First-principles data

When a (0001)-oriented surface of trigonal KAu₁₁Ga₂₀ in P3̄m1, #164 is calculated with r2SCAN+rVV10, the surface energy is 0.56 J/m2.
When AgInSnSe4 in Imma is calculated with r2SCAN+rVV10, the elastic constant (C44) is 31.1 GPa, the elastic constant (C55) is 27.7 GPa and the elastic constant (C66) is 8.2 GPa.
When monoclinic cesium fluorochromate in Cc, #9 is calculated with r²SCAN, the mean Bader basin volume (Cs) is 35.1 Å³, the mean Bader basin volume (Cr) is 7.5 Å³, the mean Bader basin volume (O) is 18.8 Å³ and the mean Bader basin volume (F) is 17.7 Å³.
We ran PBEsol+SOC on tetragonal ReNCl in P4/nmm, #129 (remark: doubtful) and found that its net magnetic moment is 0.02 μB/atom.
When Pm3̄m SrZrO₃(110) deposited on Fm3̄m RbBr(110) is calculated with r2SCAN+rVV10 with HSE06 band edges, the valence offset (film less substrate) is 0.415 eV and the conduction offset (film less substrate) is -0.0961 eV.
When orthorhombic Zr₂NbC₃ in Pnma, #62 is calculated with r²SCAN, the plasma energy in r2SCAN is 4.56 eV, the resistivity at 300 K of a square wire 8 nm wide in r2SCAN is 42.4 μΩ cm, the phonon-limited resistivity at 77 K by Ziman's formula in r2SCAN is 3.19 μΩ cm, the Drude lifetime of the electrons at 300 K in r2SCAN is 7.2 fs, the rise of the phonon-limited resistivity with temperature at 300 K in r2SCAN is 0.442 % per K and the ratio of the highest to the lowest resistivity by direction in r2SCAN is 1.14.
When orthorhombic TiAuGaAl in Pmmm, #47 is calculated with r²SCAN, the permittivity at 633 nm (ε1) is 2.3 and the permittivity at 633 nm (ε2) is 18.
We ran perturbation theory (r2SCAN) on monoclinic copper diphosphide in P2₁/c, #14 (temperature: 600, bands: hse06, carriers: holes, doping: 19) and found that its electronic permittivity, as AMSET was given it is 14.5.
We ran r²SCAN on tetragonal ScPaV₂O₈ in I4̄, #82 and found that its formation energy is -3.21 eV/atom.
We ran r²SCAN on monoclinic In₃ZrS₆ in P2₁/m, #11 and found that its states at the Fermi level per eV per atom of its element (In 5s) is 0.028, its states at the Fermi level per eV per atom of its element (In 5p) is 0.033, its states at the Fermi level per eV per atom of its element (Zr 4d) is 0.029 and its states at the Fermi level per eV per atom of its element (S 3p) is 0.12.
We ran HSE on substitutional C on the O site (C_O) in tetragonal rutile tin dioxide (remark: C_O(+6) may not be converged; the host may rearrange around C_O(+6); shallow levels aren't counted) and found that its highest stable charge is 6 e.
We ran r²SCAN on tetragonal YCo₂Ge₂ in I4/mmm, #139 and found that its resistivity times mean free path along worst axis is 19.7 ×10⁻¹⁶ Ω m².
We ran r2SCAN+rVV10 on tetragonal Pb₂SnCl₆ in P4₂/mnm, #136 and found that its energy above hull is 84 meV/atom, its cohesive energy is 3.25 eV/atom, its density is 4.24 g/cm³ and its formation energy with spin-orbit coupling is -1.224 eV/atom.
We ran r2SCAN+rVV10 with HSE06 band edges on substitutional Pm on the Hg site (Pm_Hg) in cubic ordered Mg₀.₂₅Hg₀.₇₅Te in P4̄3m, #215 (under the most favorable growth conditions for the defect) and found that its formation energy with Fermi level at valence band top (charge +1) is 0.69 eV and its formation energy with Fermi level at valence band top (charge 0) is 1.46 eV.
We ran r²SCAN on monoclinic AgGeTeO₆ in C2/c, #15 (T/K = 300) and found that its median speed (heat carriers along the worst direction) is 1.7 km/s and its median lifetime (heat carriers along the worst direction) is 24 ps.
When La2SnGe2 in P4/mbm is calculated with r²SCAN, the formation energy is -0.87 eV/atom.
We ran r2SCAN+rVV10 on the Fd3̄m ZrW₂(111)/P4₂/mnm MgF₂(101) interface (remark: this method failed a lab check: work of separation) and found that its work of separation is 1.09 J/m².
When rhombohedral SrCo₆S₈ in R3̄, #148 is calculated with r²SCAN, the nearest neighbours (Co–S) is 2.17 Å and the nearest neighbours (Sr–S) is 2.85 Å.
When Ga₀.₁₈₇₅In₀.₈₁₂₅As/Ga₀.₈₁₂₅Al₀.₁₈₇₅Sb on InAs(001) is calculated with HSE06 with spin–orbit coupling, the electron barrier from the first layer into the second is 1.013 eV, the hole barrier from the first layer into the second is -0.465 eV, the calculated first layer's gap is 0.262 eV and the calculated second layer's gap is 0.810 eV.
We ran HISS+SOC on a (100)-oriented surface of tetragonal BaBiS₂F in P4/nmm, #129 (6.3 Å thick layer) (remark: doubtful: it includes the strain energy of another functional's geometry) and found that its surface energy is 0.67 J/m2.
When a dilute Zr solute in Y15ZrSi16 in Cmm2 is calculated with r²SCAN, the heat of solution of the dopant is -1.35 eV, the heat of solution of the dopant at saturation is 0.42 eV, the change of volume by one atom of the dopant is -9.2 Å³ and the binding energy of the dopant with a vacancy is 0.05 eV.
We ran r²SCAN on cubic ScTaFeRu in F4̄3m, #216 and found that its absorption of a small sphere in water (400 to 700 nm) is 8.3 μm²/μm³ and its absorption of a small sphere in water (700 to 1350 nm) is 4.4 μm²/μm³.
We ran RPBE on monoclinic Ba₁₀Au₃I₁₇ in P2₁/m, #11 (compare: mixture) and found that its volume in RPBE is 45.62 Å³ per atom and its formation energy in RPBE is -1.605 eV per atom.
When K2Na2SeS in P4mm is calculated with r2SCAN+rVV10, the field gradient Vzz (Na) is 0.20 ×10²¹ V/m², the field gradient's asymmetry (Na) is 0.67, the quadrupole coupling size (Na) is 0.511 MHz, the highest NQR line (Na) is 0.274 MHz, the field gradient Vzz (Se) is 2.91 ×10²¹ V/m² and the field gradient's asymmetry (Se) is 0.00.